compound, symmetry, functional, shear modulus [GPa], Young's modulus [GPa]
Os2Ir3Ga2Al7, P-4n2, r2SCAN, 93, 240